crystal & symmetry & theory & result \\
\hline
trigonal Ga$_{3}$P$_{2}$Bi & P3m1, trigonal & PBEsol & unit cell volume (6 atoms) 141.6 Å³ \\
orthorhombic GaSc$_{3}$Si$_{2}$ & Immm, orthorhombic & vdW-DF3-opt2 & cell volume V (12 atoms) 220.8 Å³ \\
PbCl2-type BaBrCl & - & r²SCAN+rVV10 & unit-cell volume (Z = 4) 387.7 Å³ \\
tetragonal Cd$_{4}$RbP$_{3}$ & P4/mmm, tetragonal & r²SCAN+rVV10 & conventional cell volume (8 atoms) 199.0 Å³ \\
KSrIn3P4 & P-43m & r²SCAN+D3(BJ) & cell volume 266.7 Å³; number of atoms in the cell 9; volume per atom 29.63 Å³ \\
ScRu2IrC & P4/mmm & r2SCAN & unit-cell volume 67.15 Å³; number of atoms in the cell 5 \\
tetragonal AlPdNi$_{5}$Ta & P4/mmm, tetragonal & EAM (force field) & volume of the unit cell (8 atoms) 103.5 Å³; volume per atom 12.93 Å³ \\
monoclinic C$_{17}$H$_{18}$O$_{4}$ & Cc, monoclinic & r²SCAN+rVV10 & cell volume 1427 Å³; number of atoms in the cell 156; volume per atom 9.150 Å³ \\
tetragonal Hg$_{2}$TeSe & P-4m2, tetragonal & r²SCAN+rVV10 & unit cell volume 127.3 Å³; number of atoms in the cell 4; volume per atom 31.82 Å³ \\
hcp Y & P6$_{3}$/mmc, hexagonal & MEAM (force field) & unit cell volume (2 atoms) 66.35 Å³ \\
cubic Al$_{2}$ScLi & Fm-3m, cubic & r²SCAN+rVV10 & unit cell volume (16 atoms) 282.4 Å³; volume per atom 17.65 Å³ \\
tetragonal Al$_{4}$PtNiIr$_{4}$Mn$_{2}$Nb$_{4}$ & I-42m, tetragonal & MACE-MPA-0 (machine-learned potential) & cell volume V 470.9 Å³; number of formula units Z 2 \\
monoclinic RhBa$_{2}$ & C2/m, monoclinic & r²SCAN+rVV10 & unit-cell volume (12 atoms) 462.1 Å³ \\
triclinic PbSn$_{3}$Ge$_{4}$Si$_{4}$ & P1, triclinic & PBEsol & volume of the conventional unit cell (12 atoms) 307.7 Å³ \\
InZn & Fd-3m & r2SCAN & volume of the conventional unit cell (16 atoms) 336.9 Å³ \\
triclinic CaC$_{2}$ & P-1, triclinic & r2SCAN & unit-cell volume (Z = 8) 349.2 Å³ \\
trigonal SnGe$_{2}$Si$_{5}$ & P3m1, trigonal & rev-vdW-DF2 & unit cell volume 182.5 Å³; number of formula units Z 1; volume per atom 22.81 Å³ \\
tetragonal Fe$_{2}$CaP$_{2}$ & I4/mmm, tetragonal & PBEsol & volume of the unit cell 138.8 Å³; number of formula units Z 2 \\
B2 MnNi & - & PBEsol & unit cell volume 23.64 Å³; number of formula units Z 1 \\
hexagonal NbZrN$_{2}$ & P6$_{3}$/mmc, hexagonal & r2SCAN & unit cell volume (Z = 2) 90.56 Å³ \\
LaYPo2 & P4/mmm & HISS & unit-cell volume 135.8 Å³; number of formula units Z 1 \\
trigonal Ru$_{9}$W$_{2}$Mo & P-3m1, trigonal & mBEEF & volume of the conventional unit cell 165.2 Å³; number of formula units Z 1; volume per atom 13.77 Å³ \\
tetragonal In$_{4}$RuY$_{5}$ & P4/mmm, tetragonal & r2SCAN & volume of the conventional unit cell 250.8 Å³; number of atoms in the cell 10 \\
cubic CrHf$_{3}$N$_{4}$ & Pm-3m, cubic & PBE & unit-cell volume (Z = 1) 90.33 Å³ \\